Simulation summary

TeSe$_{2}$ (R$\bar{3}$m, no. 166) by r²SCAN+D3(BJ) -> cell volume V (hexagonal axes) 495.3 Å³, number of formula units Z 6
NaInO2 (R-3m) by vdW-DF2 -> unit cell volume (hexagonal axes, Z = 3) 160.6 Å³
Co$_{4}$Sc$_{3}$LaGe$_{2}$Si$_{2}$ (I4mm, no. 107) by MACE-MPA-0 (machine-learned potential) (remark: doubtful: it relaxed to a cell whose proportions differ from the given one's by over 8%) -> volume of the unit cell (Z = 2) 409.1 Å³
Lu2SnCl2 (P-3m1) by r²SCAN+rVV10 -> unit cell volume (5 atoms) 132.8 Å³
AlPt$_{2}$Ti$_{2}$Sb (I$\bar{4}$2d, no. 122) by r2SCAN -> conventional cell volume 451.9 Å³, number of formula units Z 4, volume per atom 18.83 Å³
Mn$_{4}$La$_{3}$CaO$_{12}$ (Pm, no. 6) by r²SCAN+U -> unit cell volume (20 atoms) 233.6 Å³, volume per atom 11.68 Å³
LaAgO3 (R-3c) by AM05 -> unit cell volume (hexagonal axes) 397.0 Å³, number of atoms in the cell 30
YC$_{2}$ (C2/m, no. 12) by r2SCAN -> volume of the conventional unit cell (12 atoms) 157.7 Å³
NOF (P2$_{1}$/m, no. 11) by optB86b-vdW -> volume of the unit cell 84.66 Å³, number of formula units Z 2
AlGaB$_{2}$Sb$_{4}$ (Pmm2, no. 25) by rev-vdW-DF2 -> unit-cell volume 190.4 Å³, number of formula units Z 1
VTiC (Cmmm, no. 65) by r2SCAN -> unit cell volume 144.1 Å³, number of atoms in the cell 12, volume per atom 12.01 Å³
V$_{3}$K$_{2}$RbCl$_{18}$ (Imm2, no. 44) by PBEsol -> unit cell volume 1341 Å³, number of atoms in the cell 48
YRu4B4 (P42/n) by r2SCAN -> unit cell volume (Z = 2) 220.9 Å³
Co$_{7}$Ti$_{4}$Ge$_{6}$ (Im$\bar{3}$m, no. 229) by MACE-MPA-0 (machine-learned potential) -> volume of the unit cell (34 atoms) 450.3 Å³, volume per atom 13.24 Å³
NbTa$_{4}$Se$_{4}$ (I4/m, no. 87) by PBEsol -> volume of the unit cell (Z = 2) 326.2 Å³, volume per atom 18.12 Å³
CeCs$_{2}$F$_{6}$ (P$\bar{3}$m1, no. 164) by r2SCAN -> cell volume V (9 atoms) 186.9 Å³, volume per atom 20.77 Å³
Zr$_{2}$TeSe (P4mm, no. 99) by r2SCAN -> unit cell volume 92.52 Å³, number of formula units Z 1
K2ZnCl4 (I4/mmm) by PET-OMat-S (machine-learned potential) -> unit cell volume 390.6 Å³, number of atoms in the cell 14
GaCo$_{2}$Ti (I4/mmm, no. 139) by PBEsol -> cell volume V 95.22 Å³, number of formula units Z 2, volume per atom 11.90 Å³
ScLiRb$_{2}$Cl$_{6}$ (Fm$\bar{3}$m, no. 225) by r²SCAN+rVV10 -> unit cell volume (Z = 4) 1002 Å³
Mg$_{2}$Si (Fm$\bar{3}$m, no. 225) by r2SCAN -> cell volume (Z = 4) 253.4 Å³, volume per atom 21.12 Å³
antifluorite Rb$_{2}$Te by PBE -> cell volume V (12 atoms) 636.7 Å³
In$_{8}$Sc$_{7}$BiSe$_{16}$ (C2/m, no. 12) by r2SCAN -> volume of the conventional unit cell (Z = 2) 1667 Å³
BaSr2NiSi2O8 (P-3m1) by PBEsol+U -> cell volume (Z = 1) 179.2 Å³
OsSbAs (P2/m, no. 10) by r2SCAN -> conventional cell volume (12 atoms) 232.6 Å³
Mg2OS (Pmmn) by PBEsol -> unit-cell volume (Z = 2) 110.2 Å³
LiBC$_{3}$ (Pmm2, no. 25) by r2SCAN -> volume of the conventional unit cell (Z = 1) 43.10 Å³
Re$_{6}$V$_{2}$Ta$_{3}$Si (Cmmm, no. 65) by PET-MAD-S 1.6 (machine-learned potential) -> unit-cell volume (Z = 2) 359.5 Å³
AlB (R$\bar{3}$m, no. 166) by r2SCAN -> cell volume V (hexagonal axes) 126.2 Å³, number of formula units Z 6
YK$_{2}$O$_{6}$I (Fm$\bar{3}$m, no. 225) by r2SCAN -> volume of the unit cell 556.7 Å³, number of formula units Z 4, volume per atom 13.92 Å³
Mg$_{2}$BaGe$_{2}$ (I4/mmm, no. 139) by r2SCAN -> cell volume (Z = 2) 246.6 Å³
PbGe3Si2N8 (C2) by PET-MAD-S 1.6 (machine-learned potential) -> cell volume (28 atoms) 323.4 Å³, volume per atom 11.55 Å³